Within r2SCAN+rVV10 and r2SCAN, TaSbF10 [P-1] is found to have a dimensionless Fröhlich coupling strength for electrons of 6.00, a hole polaron coupling constant (Froehlich alpha) of 17.4 and an average LO phonon energy of 40 meV.
Within r2SCAN, Ba3ScRhO6 [R-3c] is found to have a dimensionless Fröhlich coupling strength for electrons of 3.88, a polaron binding energy for electrons of 204 meV and an average LO phonon energy of 50 meV.
Within r2SCAN+rVV10 and r2SCAN, CaSn2O3 [Pnma] is found to have a dimensionless Fröhlich coupling strength for electrons of 1.01, a polaron binding energy for electrons of 64 meV, an electron effective mass including polaronic renormalisation of 0.63 mₑ, a hole polaron coupling constant (Froehlich alpha) of 1.55, an Eb (hole polaron) of 98 meV and a h⁺ polaron eff. mass of 1.7 mₑ.
Within r2SCAN+rVV10 and r2SCAN, HgCdAsBr [Pmma] is found to have a dimensionless Fröhlich coupling strength for electrons of 0.756, a polaron binding energy for electrons of 11 meV, an electron effective mass including polaronic renormalisation of 0.20 mₑ and an average LO phonon energy of 15 meV.
BaBi2F12 [P1] was studied in r2SCAN+rVV10 and r2SCAN, where its dimensionless Fröhlich coupling strength for electrons equals 6.68, its hole polaron coupling constant (Froehlich alpha) equals 27.3 and its average LO phonon energy equals 29 meV.
Li3NbO4 [I-43m] was studied in r2SCAN, where its dimensionless Fröhlich coupling strength for electrons equals 3.75, its polaron binding energy for electrons equals 323 meV, its electron effective mass including polaronic renormalisation equals 4.3 mₑ, its hole polaron coupling constant (Froehlich alpha) equals 6.99 and its average LO phonon energy equals 82 meV.
Mg3MoO6 [R-3] was studied in r2SCAN, where its dimensionless Fröhlich coupling strength for electrons equals 5.07, its polaron binding energy for electrons equals 409 meV, its hole polaron coupling constant (Froehlich alpha) equals 8.14 and its average LO phonon energy equals 75 meV.
LiNbO3-type MgTiO3 [R3c] was studied in r2SCAN, where its dimensionless Fröhlich coupling strength for electrons equals 3.67, its polaron binding energy for electrons equals 350 meV, its hole polaron coupling constant (Froehlich alpha) equals 3.28, its Eb (hole polaron) equals 310 meV, its h⁺ polaron eff. mass equals 5.3 mₑ and its average LO phonon energy equals 90 meV.